PBE+D3(BJ) gives Al2CdO6Sn in No. 164 a unit cell volume (Z = 1) of 117.3 Å³.

revPBE gives AlLa in No. 63 a unit cell volume of 433.8 Å³ and a number of formula units Z of 8.

DFT-r2SCAN predicts that Dy5NiPb3 in P63/mcm has a unit cell volume (18 atoms) of 480.2 Å³.

DFT-PBEsol predicts that ordered Ta0.5Nb0.5Co3 in No. 187 has a unit cell volume of 92.10 Å³ and a number of atoms in the cell of 8.

optB88-vdW gives Ga2AlAsSb2 in P3m1 a unit cell volume (6 atoms) of 167.6 Å³.

DFT-PBEsol predicts that GeNiRh2 in No. 225 has a unit cell volume of 204.3 Å³ and a number of formula units Z of 4.

DFT-PBE gives HfN5NbTi3 in No. 160 a unit cell volume (hexagonal axes) of 308.3 Å³ and a number of formula units Z of 3.

SOGGA predicts that TiIrRhGa in I-4m2 has a unit cell volume of 111.0 Å³, a number of atoms in the cell of 8 and a volume per atom of 13.88 Å³.

DFT-HSE06 gives La3ZnIn2 in P4/mmm a unit cell volume (6 atoms) of 178.0 Å³.

DFT-HSE06 predicts that Mg3S2Se4Zn3 in No. 156 has a unit cell volume (Z = 1) of 281.4 Å³.

r²SCAN0 gives Na2CdSnS4 in C2 a unit cell volume of 423.0 Å³, a number of formula units Z of 2 and a volume per atom of 26.44 Å³.

DFT-r2SCAN predicts that B4GdOs4 in No. 86 has a unit cell volume (Z = 2) of 227.0 Å³ and a volume per atom of 12.61 Å³.

DFT-HSE06 gives Al3As2GaP2 in No. 2 a unit cell volume of 356.5 Å³ and a number of formula units Z of 2.

DFT (LDA) predicts that cubic tricobalt tetroxide has a unit cell volume of 493.8 Å³ and a number of atoms in the cell of 56.

DFT-PBE predicts that tetragonal hafnia has a unit cell volume of 68.39 Å³ and a number of atoms in the cell of 6.

DFT-PBEsol predicts that HgPbTe2 in No. 166 has a unit cell volume (hexagonal axes, 12 atoms) of 360.7 Å³.

DFT-PBEsol predicts that CdPbSe2 in No. 160 has a unit cell volume (hexagonal axes) of 395.3 Å³ and a number of formula units Z of 3.

DFT-HSE06 predicts that double perovskite La2MgO6Sn has a unit cell volume of 258.8 Å³, a number of atoms in the cell of 20 and a volume per atom of 12.94 Å³.

DFT-PBEsol gives CdNiPdSc in No. 216 a unit cell volume of 254.0 Å³ and a number of atoms in the cell of 16.

DFT-r2SCAN predicts that C15 Os2Th has a unit cell volume of 455.5 Å³ and a number of atoms in the cell of 24.

DFT-PBEsol predicts that GeS2Sc5Se3 in No. 8 has a unit cell volume (Z = 2) of 447.7 Å³.

r²SCAN+D4 predicts that Rb2CuCl4 (rubidium tetrachlorocuprate) in No. 64 has a unit cell volume (Z = 4) of 786.2 Å³.

GFN1-xTB (tight binding) predicts that As2In7N2P3 in No. 8 has a unit cell volume (28 atoms) of 657.6 Å³ and a volume per atom of 23.49 Å³.

DFT-r2SCAN gives GaNb2O8Sc in No. 8 a unit cell volume of 313.9 Å³ and a number of formula units Z of 2.